First-principles data

Hf5Si3 in P63/mcm was studied in r²SCAN, where its ρλ figure of merit along the worst transport axis equals 30.0 ×10⁻¹⁶ Ω m².
Within r²SCAN, La2Cu4AlSn3 in P-4m2 is found to have a ρλ figure of merit along the worst transport axis of 25.9 ×10⁻¹⁶ Ω m².
Zr6NiP2 in P-62m was studied in r²SCAN, where its ρλ figure of merit along the worst transport axis equals 30.9 ×10⁻¹⁶ Ω m².
Sc3AgGa5 in P-62m was studied in r²SCAN, where its ρλ figure of merit along the worst transport axis equals 22.3 ×10⁻¹⁶ Ω m².
Y2Fe5B4 in Fmmm was studied in r²SCAN, where its ρλ figure of merit along the worst transport axis equals 38.2 ×10⁻¹⁶ Ω m² and its transport spin polarization P_t equals 4 %.
SrSn3 in R-3m was studied in r²SCAN, where its ρλ figure of merit along the worst transport axis equals 28.8 ×10⁻¹⁶ Ω m².
Within r²SCAN, Ti4ZnGaC2 in P-6m2 is found to have a ρλ figure of merit along the worst transport axis of 61.2 ×10⁻¹⁶ Ω m².
Within r²SCAN, YbPdGe2 in Immm is found to have a ρλ figure of merit along the worst transport axis of 43.0 ×10⁻¹⁶ Ω m².
La3Ag4P4O2 in I4/mmm was studied in r²SCAN, where its ρλ figure of merit along the worst transport axis equals 446 ×10⁻¹⁶ Ω m².
Within r²SCAN, Y6Ni2Pd in Immm is found to have a ρλ figure of merit along the worst transport axis of 53.9 ×10⁻¹⁶ Ω m².
Y4AlSe2S in P2/m was studied in r²SCAN, where its ρλ figure of merit along the worst transport axis equals 29.0 ×10⁻¹⁶ Ω m².
CaLaPd2In4 in Amm2 was studied in r²SCAN, where its ρλ figure of merit along the worst transport axis equals 21.6 ×10⁻¹⁶ Ω m².
Zr3Ge2 in P4/mbm was studied in r²SCAN, where its ρλ figure of merit along the worst transport axis equals 16.5 ×10⁻¹⁶ Ω m².
CsAu5Ga9 in P63/mmc was studied in r²SCAN, where its ρλ figure of merit along the worst transport axis equals 23.6 ×10⁻¹⁶ Ω m².
Pr2Zn5Sn in Cmcm was studied in r²SCAN, where its ρλ figure of merit along the worst transport axis equals 59.4 ×10⁻¹⁶ Ω m².
Nb3Co3Ir2 in Pmmm was studied in r²SCAN, where its ρλ figure of merit along the worst transport axis equals 29.7 ×10⁻¹⁶ Ω m².